DFT results

R-3m Ge4As2Te7(0001) on Fm-3m PbF2(111) was studied in r2SCAN+rVV10, where its ideal work of separation (W_sep) equals 0.35 J/m^2, its shortest interatomic distance across the interface equals 3.51 Å and its interface dipole potential step ΔV equals 0.08 eV.
LiAgAl₂Se₄ in #82 was studied in DFT (r2SCAN), where its me* (DOS) equals 0.22 m_0, its electron effective density of states (Nc) at 300 K equals 2.5e+18 cm⁻³, its splitting between the lowest and second-lowest conduction bands equals 0.51 eV, its hole effective mass equals 2.1 m_0, its hole density-of-states effective mass equals 5.0 m_0 and its effective density of states at the valence band edge at 300 K equals 2.8e+20 cm⁻³.
ScZr₂Sn₂ in #127 was studied in DFT (r2SCAN), where its ε′(633 nm) equals 4.0 and its ε″(633 nm) equals 17.
Within HSE06+D3(BJ), W₂NbS₅Te in #156 is found to have a lowest ω_opt(Γ) (< 0 if imaginary) of 26.09 cm⁻¹.
Sc₂RhPdAl₄ in #38 was studied in DFT (r2SCAN), where its ρλ along the worst axis equals 15.4 ×10⁻¹⁶ Ω m².
ThRu₃B₂ in #191 was studied in DFT (r2SCAN), where its abs. cross section per particle volume (small sphere in water, 400–700 nm) equals 11 μm²/μm³ and its abs. cross section per particle volume (small sphere in water, 700–1350 nm) equals 5.5 μm²/μm³.
AgGa(SO₄)₂ in #12 was studied in DFT (r2SCAN), where its EFG tensor eigenvalue Vzz for Ag equals -5.42 ×10²¹ V/m², its (Vxx − Vyy)/Vzz at the Ag site equals 0.67, its EFG tensor eigenvalue Vzz for Ga equals 1.63 ×10²¹ V/m², its (Vxx − Vyy)/Vzz at the Ga site equals 0.94, its absolute value of eQV_zz/h at the gallium nucleus equals 6.74 MHz and its highest zero-field quadrupole resonance frequency of the Ga nuclei equals 3.83 MHz.
Electrons as charge carriers in La₂Zr₂O₅Se₂ in #139 was studied in HSE06 + SOC, where its peak relaxation-time-normalized power factor at 300 K with S at least 100 μV K⁻¹ in absolute value equals 6.6 ×10¹⁰ W/(m K² s).
PtCrSe₄ in #12 was studied in r2SCAN+rVV10, where its average Bader charge of Pt equals 0.16 e, its average Bader charge of Cr equals 1.21 e and its average Bader charge of Se equals -0.34 e.
Within r2SCAN + SOC, Mn₂Pt₉Al in #123 is found to have a magnetocrystalline anisotropy coefficient of 0.083 MJ/m³, an E_MAE of 0.046 meV per magnetic atom and a magnetic polarization J (spin only) of 0.59 T.
Within r2SCAN+rVV10, Rb₃CeHo₂S₆ in #12 is found to have a me* (DOS) of 0.99 m_0, an electron effective density of states (Nc) at 300 K of 2.5e+19 cm⁻³, an energy distance to the next-lowest conduction band with the same spin orientation of 0.17 eV, an exchange splitting between the conduction band minima of the two spin channels of 0.06 eV, a hole density-of-states effective mass of 21 m_0 and an effective density of states at the valence band edge at 300 K of 2.3e+21 cm⁻³.
Within r2SCAN shifted to the HSE06 gap, Sm3AuO6 in P-1 (remark: 4f levels left out) is found to have a direct optical absorption onset E_onset at 1 μm⁻¹ of 3.70 eV, a calculated absorption threshold measured from the band-gap energy of 0.21 eV, a direct optical absorption onset E_onset at 10 μm⁻¹ of 4.22 eV, a linear absorption coefficient (direct transitions, 589 nm) of 0.00 per μm and an ideal solar cell efficiency η (thickness L = 0.5 μm, direct absorption) of 0.7 %.